{"compound": "Ta-Nb-Fe compound Ta3Nb2Fe2", "space_group": "I4/mmm, tetragonal", "method": "r2SCAN + SOC", "anisotropy constant K [MJ/m³]": 5.21, "E_MCA [meV per magnetic atom]": 1.8}
{"compound": "Ni-Rh-Pt compound Ni2Rh3Pt", "space_group": "C2/m, monoclinic", "method": "r2SCAN + SOC", "anisotropy constant K [MJ/m³]": 1.79, "E_MCA [meV per magnetic atom]": 0.18, "μ₀H_K [T]": 7.3, "magnetic hardness parameter √(K/(μ₀M_s²))": 2.44, "upper limit of the energy product [kJ/m³]": 76, "spin magnetisation [T]": 0.62}
{"compound": "Sc4CoCu2", "space_group": "Cmmm", "method": "r2SCAN + SOC", "anisotropy constant K [MJ/m³]": 0.078, "E_MCA [meV per magnetic atom]": 0.063}
{"compound": "Fe-Pt-Al compound FePtAl2", "space_group": "P4/mmm, tetragonal", "method": "r2SCAN + SOC", "anisotropy constant K [MJ/m³]": -6.27, "E_MCA [meV per magnetic atom]": -2.1, "spin magnetisation [T]": 0.44}
{"compound": "Ni-Pd-Pt compound Ni6PdPt2", "space_group": "P4_2/mnm, tetragonal", "method": "r2SCAN + SOC", "anisotropy constant K [MJ/m³]": -1.58, "E_MCA [meV per magnetic atom]": -0.18, "spin magnetisation [T]": 0.62}
{"compound": "ScCoPtGa", "space_group": "F-43m", "method": "r2SCAN + SOC", "anisotropy constant K [MJ/m³]": -3.89, "E_MCA [meV per magnetic atom]": -1.5}
{"compound": "Fe2Pt3Au", "space_group": "P4/mmm", "method": "r2SCAN + SOC", "anisotropy constant K [MJ/m³]": 4.28, "E_MCA [meV per magnetic atom]": 1.2, "μ₀H_K [T]": 11, "magnetic hardness parameter √(K/(μ₀M_s²))": 2.34, "upper limit of the energy product [kJ/m³]": 196, "spin magnetisation [T]": 0.99}
{"compound": "CrNb3Se6 (chromium niobium selenide)", "space_group": "P6_322, hexagonal", "method": "r2SCAN + SOC", "anisotropy constant K [MJ/m³]": -0.49, "E_MCA [meV per magnetic atom]": -0.62, "spin magnetisation [T]": 0.17}
{"compound": "Fe-Co compound Fe3Co", "space_group": "P4/nmm, tetragonal", "method": "r2SCAN + SOC", "anisotropy constant K [MJ/m³]": -0.018, "E_MCA [meV per magnetic atom]": -0.0013, "spin magnetisation [T]": 2.51, "observed": "Fe3Co (phase not stated): saturation magnetisation 2.504 T (298 K)"}
{"compound": "Pd-Pt-Ag compound Pd4PtAg", "space_group": "Fddd, orthorhombic", "method": "r2SCAN + SOC", "anisotropy constant K [MJ/m³]": 4.22, "E_MCA [meV per magnetic atom]": 0.48, "μ₀H_K [T]": 53, "magnetic hardness parameter √(K/(μ₀M_s²))": 11.43, "upper limit of the energy product [kJ/m³]": 8, "spin magnetisation [T]": 0.20}
{"compound": "Ba2MnPt3Sn4", "space_group": "P-4m2", "method": "r2SCAN + SOC", "anisotropy constant K [MJ/m³]": 0.20, "spin magnetisation [T]": 0.18}
{"compound": "Y-Mn-Ga compound YMnGa4", "space_group": "Pmma, orthorhombic", "method": "r2SCAN + SOC", "anisotropy constant K [MJ/m³]": 0.38, "E_MCA [meV per magnetic atom]": 0.25}
{"compound": "V-Fe-Ru compound V14FeRu", "space_group": "P4/mmm, tetragonal", "method": "r2SCAN + SOC", "anisotropy constant K [MJ/m³]": -0.053, "E_MCA [meV per magnetic atom]": -0.023}
{"compound": "Fe3Se4", "space_group": "I41", "method": "r2SCAN + SOC", "anisotropy constant K [MJ/m³]": -0.39, "E_MCA [meV per magnetic atom]": -0.15}
{"compound": "YFeAl2", "space_group": "Cmcm", "method": "r2SCAN + SOC", "anisotropy constant K [MJ/m³]": 0.41, "E_MCA [meV per magnetic atom]": 0.19, "μ₀H_K [T]": 3.1, "magnetic hardness parameter √(K/(μ₀M_s²))": 2.15, "upper limit of the energy product [kJ/m³]": 22, "spin magnetisation [T]": 0.34}
{"compound": "Li2MnCl5 (lithium manganese chloride)", "space_group": "Cm, monoclinic", "method": "r2SCAN + SOC", "anisotropy constant K [MJ/m³]": 0.31, "E_MCA [meV per magnetic atom]": 0.36}